{"formula": "triclinic C6H11ClNO2Rh", "sg": "P-1, #2", "xc": "r²SCAN+rVV10", "shear modulus [GPa]": 3.5, "Young's modulus [GPa]": 9.4, "Poisson ratio": 0.35, "density [g/cm³]": 1.94, "hydrostatic bulk modulus [GPa]": 10.0, "universal anisotropy index": 8.3}
{"formula": "monoclinic Y5NbMo2O16", "sg": "P2/c, #13", "xc": "DFT-r2SCAN", "shear modulus [GPa]": 55, "Young's modulus [GPa]": 144}
{"formula": "triclinic BaCuP2O7", "sg": "P-1, #2", "xc": "DFT-r2SCAN", "shear modulus [GPa]": 32.9, "Young's modulus [GPa]": 84.5, "Poisson ratio": 0.28, "density [g/cm³]": 4.36, "hydrostatic bulk modulus [GPa]": 56.5, "universal anisotropy index": 1.8}
{"formula": "BaCo2Ga3Al6", "sg": "P6/mmm", "xc": "DFT-r2SCAN", "shear modulus [GPa]": 65.2, "Young's modulus [GPa]": 157, "Poisson ratio": 0.21, "density [g/cm³]": 4.90, "hydrostatic bulk modulus [GPa]": 89.9, "universal anisotropy index": 0.05}
{"formula": "rhombohedral TaSb3S8", "sg": "R-3m, #166", "xc": "r²SCAN+rVV10", "shear modulus [GPa]": 20.6, "Young's modulus [GPa]": 51.8, "Poisson ratio": 0.25, "density [g/cm³]": 4.70, "hydrostatic bulk modulus [GPa]": 26.6, "universal anisotropy index": 4.9}
{"formula": "Mo4SiB", "sg": "P4/mcc", "xc": "DFT-r2SCAN", "shear modulus [GPa]": 147, "Young's modulus [GPa]": 374, "Poisson ratio": 0.28, "density [g/cm³]": 8.82, "hydrostatic bulk modulus [GPa]": 277, "universal anisotropy index": 0.06}
{"formula": "rhombohedral InP2S6", "sg": "R3, #146", "xc": "r²SCAN+rVV10", "shear modulus [GPa]": 12.4, "Young's modulus [GPa]": 31.6, "Poisson ratio": 0.27, "density [g/cm³]": 3.00, "hydrostatic bulk modulus [GPa]": 20.5, "universal anisotropy index": 2.6}
{"formula": "orthorhombic Ca7TiN6", "sg": "Ibam, #72", "xc": "DFT-r2SCAN", "shear modulus [GPa]": 49.3, "Young's modulus [GPa]": 125, "Poisson ratio": 0.27, "density [g/cm³]": 2.99, "hydrostatic bulk modulus [GPa]": 90.3, "universal anisotropy index": 0.26}
{"formula": "tetragonal MnCo2Zn", "sg": "P4/mmm, #123", "xc": "DFT-r2SCAN", "shear modulus [GPa]": 93.0, "Young's modulus [GPa]": 230, "Poisson ratio": 0.24, "density [g/cm³]": 8.54, "hydrostatic bulk modulus [GPa]": 145, "universal anisotropy index": 1.1}
{"formula": "half-Heusler ScPdSb", "sg": "F-43m", "xc": "r²SCAN+rVV10", "shear modulus [GPa]": 52, "Young's modulus [GPa]": 135}
{"formula": "rhombohedral SrCa3Pd8", "sg": "R3m, #160", "xc": "DFT-r2SCAN", "shear modulus [GPa]": 37.4, "Young's modulus [GPa]": 99.9, "Poisson ratio": 0.33, "density [g/cm³]": 7.65, "hydrostatic bulk modulus [GPa]": 101, "universal anisotropy index": 0.30}
{"formula": "tetragonal CaSc2Pt2", "sg": "I4/mmm, #139", "xc": "DFT-r2SCAN", "shear modulus [GPa]": 22.6, "Young's modulus [GPa]": 62.5, "Poisson ratio": 0.38, "density [g/cm³]": 7.71, "hydrostatic bulk modulus [GPa]": 89.6, "universal anisotropy index": 0.47}